First-principles data

When Heusler Pd2HfAl (Fm-3m) is calculated with r2SCAN+rVV10, the density is 10.77 g/cm³, the energy above competing phases is 1 meV/atom, the cohesive energy is 5.66 eV/atom and the states at Fermi level is 0.54 per eV per atom. We ran DFT-r2SCAN on KHf2Se6 (Immm) and found that its density is 6.51 g/cm³, its energy above competing phases is 5 meV/atom, its cohesive energy is 4.49 eV/atom and its states at Fermi level is 0.07 per eV per atom. We ran DFT-PBE on YCo3Si2 (P6/mmm) and found that its density is 6.52 g/cm³, its energy above competing phases is 13 meV/atom, its cohesive energy is 5.43 eV/atom and its states at Fermi level is 0.43 per eV per atom. When Ru2SiB2 (I4/mmm) is calculated with DFT-r2SCAN, the density is 8.10 g/cm³, the cohesive energy is 6.39 eV/atom and the states at Fermi level is 0.173 per eV per atom. We ran r2SCAN+rVV10 on NaNb2S4 (P2/m) and found that its density is 3.98 g/cm³, its cohesive energy is 5.13 eV/atom and its states at Fermi level is 0.531 per eV per atom. When KCr2H7 (Amm2) is calculated with DFT-r2SCAN, the density is 2.32 g/cm³, the energy above competing phases is 40 meV/atom and the cohesive energy is 2.51 eV/atom. When U4B15 (Amm2) is calculated with DFT-PBE, the density is 9.65 g/cm³, the energy above competing phases is 142 meV/atom, the cohesive energy is 6.63 eV/atom and the states at Fermi level is 0.76 per eV per atom. When NaV2F6 (P312) is calculated with PBE+U, the density is 3.16 g/cm³. We ran r2SCAN+rVV10 on TlSrBr3 (Pnma) and found that its density is 5.00 g/cm³, its energy above competing phases is 41 meV/atom and its cohesive energy is 3.56 eV/atom. We ran r2SCAN+rVV10 on La(CO3)(OH) (Imm2) and found that its density is 4.31 g/cm³, its energy above competing phases is 109 meV/atom and its cohesive energy is 5.96 eV/atom. When RbAuF4 (I4/mcm) is calculated with DFT-r2SCAN, the density is 5.23 g/cm³, the energy above competing phases is -100 meV/atom and the cohesive energy is 3.24 eV/atom. As measured, it has a density of 5.25 g/cm³ (KBrF4 type, powder, X-ray density). We ran DFT-r2SCAN on Bi4CuCoO8 (P-4) and found that its density is 8.34 g/cm³, its energy above competing phases is 108 meV/atom and its cohesive energy is 4.02 eV/atom. When RePN4 (R-3m) is calculated with r2SCAN+rVV10, the density is 4.50 g/cm³, the energy above competing phases is 234 meV/atom and the cohesive energy is 5.14 eV/atom. When M'-type GdTaO4 is calculated with DFT-r2SCAN, the density is 8.81 g/cm³, the energy above competing phases is -63 meV/atom and the cohesive energy is 7.40 eV/atom. When CoFe3O6 (R3) is calculated with r2SCAN+rVV10, the density is 5.61 g/cm³, the energy above competing phases is 42 meV/atom and the cohesive energy is 5.29 eV/atom. When Na2Cd2O3 (I41md) is calculated with DFT-PBE, the density is 4.74 g/cm³, the energy above competing phases is -33 meV/atom and the cohesive energy is 3.03 eV/atom. When mixed-valence perovskite CsAuCl3 is calculated with DFT-r2SCAN, the density is 4.74 g/cm³, the energy above competing phases is -21 meV/atom and the cohesive energy is 2.87 eV/atom. We ran DFT-r2SCAN on Co8Ge (R-3) and found that its density is 8.93 g/cm³, its cohesive energy is 4.62 eV/atom and its states at Fermi level is 0.88 per eV per atom. We ran DFT-r2SCAN on Mn5NiRhPd (P4/mmm) and found that its density is 7.96 g/cm³, its cohesive energy is 4.11 eV/atom and its states at Fermi level is 0.35 per eV per atom. We ran DFT-r2SCAN on AgIn (Pmma) and found that its density is 9.07 g/cm³, its energy above competing phases is 58 meV/atom, its cohesive energy is 2.64 eV/atom and its states at Fermi level is 0.28 per eV per atom. When V2Cl5F (Fdd2) is calculated with r2SCAN+U, the density is 2.69 g/cm³ and the energy above competing phases is 21 meV/atom. We ran r2SCAN+rVV10 on α-RbN3 (I4/mcm) and found that its density is 2.95 g/cm³, its energy above competing phases is -43 meV/atom and its cohesive energy is 4.04 eV/atom. In the lab, it shows a density of 2.788 g/cm³ (293 K). We ran r2SCAN+D4 on SbSO2F5 (Cc) and found that its density is 3.25 g/cm³ and its energy above competing phases is 58 meV/atom. We ran DFT-r2SCAN on YAu8 (I4/mmm) and found that its density is 16.55 g/cm³, its cohesive energy is 3.79 eV/atom and its states at Fermi level is 0.32 per eV per atom. We ran DFT-r2SCAN on Ho3ScO6 (R-3) and found that its density is 7.63 g/cm³ and its energy above competing phases is -7 meV/atom. We ran DFT-r2SCAN on Heusler Co2FeSi and found that its density is 7.63 g/cm³, its energy above competing phases is -54 meV/atom, its cohesive energy is 5.11 eV/atom and its states at Fermi level is 0.17 per eV per atom. When BaCuBi (P63/mmc) is calculated with r2SCAN+rVV10, the density is 7.50 g/cm³, the energy above competing phases is 62 meV/atom, the cohesive energy is 3.64 eV/atom and the states at Fermi level is 0.04 per eV per atom. When MnNbO4 (C2/m) is calculated with DFT-r2SCAN, the density is 4.59 g/cm³, the energy above competing phases is 22 meV/atom and the cohesive energy is 6.04 eV/atom. When MnNbO4 (rutile, P42/mnm) is measured, the density is 5.02 g/cm³ (293 K, pycnometry). When AuInSiSe4 (C2/c) is calculated with r2SCAN+rVV10, the density is 5.80 g/cm³, the energy above competing phases is 57 meV/atom and the cohesive energy is 3.57 eV/atom. When Ag2PbBr4 (I4/mmm) (no spin) is calculated with DFT-r2SCAN, the density is 6.03 g/cm³. We ran r2SCAN+rVV10 on Cu3BrCl2 (I-4m2) and found that its density is 4.74 g/cm³, its energy above competing phases is 21 meV/atom and its cohesive energy is 3.23 eV/atom. We ran DFT-r2SCAN on NiSiTe (P21/c) and found that its density is 6.59 g/cm³, its energy above competing phases is 146 meV/atom, its cohesive energy is 4.04 eV/atom and its states at Fermi level is 0.10 per eV per atom.